Simulation summary

Compound, Space group, System, lab value, Functional, Result
AlZnNi3Ca, P2/m, "uniaxial ε_[100] = -1.5%, ε⊥ = 0", -, HISS, calculated bandgap 0.00 eV
Al3Ga3N5P, Pmm2, -, -, LDA, average DOS within approximately ±0.4 eV of the Fermi level 0.042 states/eV per atom
WO3, R-3c, -, "WO3 (P21/c): cohesive energy 2439.8 kJ/mol (atomisation enthalpy at 298 K); WO3 (monoclinic, P21/c): density 7.2 g/cm³; WO3 (yellow, P21/c): formation enthalpy -840 kJ/mol (298 K)", r2SCAN, distance to the convex hull 40 meV atom⁻¹; cohesion energy 6.40 eV per atom; crystal density 7.37 g/cm³; heat of formation with spin-orbit effects included -2.258 eV per atom
V2F7, C2/c, -, -, r²SCAN+U, crystal density 3.03 g/cm³; energy relative to competing phases 7 meV atom⁻¹
In5AuBa, P4/mmm, -, -, r2SCAN, worst-axis resistivity scaling figure of merit ρ0 × λ 18.9 ×10⁻¹⁶ Ω m²
RbPt2S3, R-3m, -, -, r2SCAN, me* (DOS) 1.4 m₀; 300 K effective density of conduction-band states NC 4e+19 cm⁻³; spacing of the two lowest CBs 0.48 eV; valence-band hole effective mass 1.8 m₀; hole density-of-states effective mass 7.3 m₀; effective density of states for holes at T = 300 K 5e+20 cm⁻³
Rb3LaIrO6, P63/mmc, -, -, r2SCAN, cell volume per atom 19.7 Å³ per atom
ScCaSbTe, P63mc, -, -, r²SCAN+rVV10, cell volume per atom 28.7 Å³ per atom